Calculated properties

| compound | space group | method | result |
|---|---|---|---|
| Ho2SiO4Se | Pbcm | DFT-r2SCAN | mean Bader basin volume (Ho) 13.4 Å³; mean Bader basin volume (Si) 2.7 Å³; mean Bader basin volume (O) 12.8 Å³; mean Bader basin volume (Se) 29.4 Å³ |
| Cu2Rh5Cr | I4/mmm | DFT-r2SCAN | width of hyperbolic range 0.00 eV; mean interband ε2 from 800 to 2500 nm 80 |
| scandium digermanide (ScGe2) | Cmcm | DFT-r2SCAN | spread of the superconducting gap over the Fermi surface in r2SCAN, with any correction for spin-orbit coupling 43 %; London penetration depth without defects in r2SCAN, with any correction for spin-orbit coupling 43 nm; coherence length without defects 564 nm; product of λ and the phonons' mean square energy in r2SCAN, with any correction for spin-orbit coupling 187 meV²; logarithmic mean energy of the phonons that couple in r2SCAN, with any correction for spin-orbit coupling 16.7 meV |
| FeTaSi | Pnma | DFT-r2SCAN | states at the Fermi level per eV per atom of its element (Ta 5d) 0.64; states at the Fermi level per eV per atom of its element (Fe 3d) 0.87; states at the Fermi level per eV per atom of its element (Si 3p) 0.10 |